Computed values

formula & space group & system & theory & remark & result \\
\hline
Al$_{3}$InS$_{6}$ & Cm, no. 8 & +3% biaxial strain in the (001) plane & r2SCAN+D4 & - & lowest optical phonon at the zone centre (negative if imaginary) 62.72 cm⁻¹; mean electronic relative permittivity 4.029; long-wavelength refractive index (mean over directions) 2.007 \\
Ti3C2P & P63/mmc & - & r²SCAN & - & mean Bader basin volume (Ti) 8.3 Å³; mean Bader basin volume (C) 13.2 Å³; mean Bader basin volume (P) 19.1 Å³ \\
Ba$_{4}$PtTi$_{2}$O$_{10}$ & Cmce, no. 64 & vacant platinum site & r2SCAN with HSE06 band edges & further charges may be stable & transition level above valence band (+2/0) 0.58 eV; transition level below conduction band (+2/0) 3.12 eV; transition level above valence band (0/-3) 0.91 eV; transition level below conduction band (0/-3) 2.80 eV; transition level above valence band (-3/-4) 1.02 eV; transition level below conduction band (-3/-4) 2.69 eV \\
HfPdAu & P4/nmm & - & r²SCAN & - & states at Fermi level with spin-orbit coupling 0.32 per eV per atom \\